Q: What does r²SCAN give for Sc2MgRh3 [P-3m1]?
A: The unit cell volume (6 atoms) is 95.34 Å³.

Task: estimate the PET-OMat-S (machine-learned potential) result for MgCd3SSe3 [P3m1].
Answer: volume of the conventional unit cell (8 atoms) 225.6 Å³ and volume per atom 28.20 Å³

Q: What does r2SCAN+D3(BJ) give for CuS2 [R-3m, no. 166]?
A: The volume of the conventional unit cell (hexagonal axes, Z = 3) is 143.8 Å³.

Q: What does PBE+D3 give for Au4Si3 [R-3m, no. 166] (remark: doubtful: it relaxed to a cell whose proportions differ from the given one's by over 8%)?
A: The conventional cell volume (hexagonal axes) is 382.8 Å³ and the number of formula units Z is 3.

Q: What does LDA give for Ga2CuPdHf [I-4m2, no. 119]?
A: The unit cell volume (Z = 2) is 152.3 Å³.

Q: What does GGA-PBEsol give for kotulskite (PdTe) [P63/mmc, no. 194]?
A: The volume of the unit cell is 84.16 Å³, the number of atoms in the cell is 4 and the volume per atom is 21.04 Å³.

Q: What does PET-OMat-S (machine-learned potential) give for TlGeI3 [R3m, no. 160]?
A: The cell volume (hexagonal axes) is 696.0 Å³ and the number of atoms in the cell is 15.

Task: estimate the BEEF-vdW result for MoAuLiO4 [I-4, no. 82].
Answer: unit cell volume 232.5 Å³ and number of formula units Z 2

Q: What does LDA give for Ni3Si [Pm-3m]?
A: The unit cell volume (4 atoms) is 40.26 Å³.

Task: estimate the optPBE-vdW result for MnP-type MoAs [Pnma].
Answer: unit cell volume (8 atoms) 134.2 Å³

Task: estimate the r²SCAN result for Ga2ZnCaSi [Imm2, no. 44].
Answer: unit cell volume (10 atoms) 188.9 Å³

Task: estimate the SCAN result for M'-TaYO4 [P2/c, no. 13].
Answer: cell volume V 146.4 Å³ and number of atoms in the cell 12

Task: estimate the r2SCAN+rVV10 result for NbOBr3 [P-421m, no. 113].
Answer: unit cell volume (20 atoms) 520.4 Å³

Task: estimate the WC result for SnZnSe2 [I-42d].
Answer: unit-cell volume (16 atoms) 402.2 Å³

Q: What does r2SCAN+rVV10 give for HfZrO4 [P-4m2]?
A: The conventional cell volume is 66.54 Å³, the number of atoms in the cell is 6 and the volume per atom is 11.09 Å³.

Q: What does HSE give for PdSr2O3 [Immm, no. 71]?
A: The conventional cell volume (12 atoms) is 180.2 Å³ and the volume per atom is 15.02 Å³.

Q: What does LAK give for NaIn [Pm-3m]?
A: The conventional cell volume is 54.71 Å³ and the number of atoms in the cell is 2.

Task: estimate the r²SCAN result for NiZrC [P-62m, no. 189].
Answer: unit cell volume (Z = 3) 102.9 Å³ and volume per atom 11.43 Å³

Q: What does r²SCAN give for Ag2Mo2O11Se2 [C2/c, no. 15]?
A: The conventional cell volume is 930.2 Å³ and the number of formula units Z is 4.

Task: estimate the r2SCAN+rVV10 result for PaBa2Rb3Te6 [C2/m, no. 12].
Answer: unit-cell volume 1019 Å³ and number of atoms in the cell 24

Task: estimate the r²SCAN result for Bi4In4HgTe [R3m, no. 160].
Answer: unit cell volume (hexagonal axes, 30 atoms) 1144 Å³ and volume per atom 38.15 Å³

Q: What does PET-OMat-S (machine-learned potential) give for orthorhombic perovskite GaLaO3?
A: The unit-cell volume is 245.4 Å³ and the number of formula units Z is 4.

Task: estimate the r²SCAN result for M-Nb2O5 [I4/mmm, no. 139].
Answer: unit cell volume 1592 Å³ and number of formula units Z 16

Task: estimate the GGA-PBEsol result for MnTe [P63/mmc, no. 194] (remark: not the ground state).
Answer: volume of the conventional unit cell 168.9 Å³ and number of atoms in the cell 8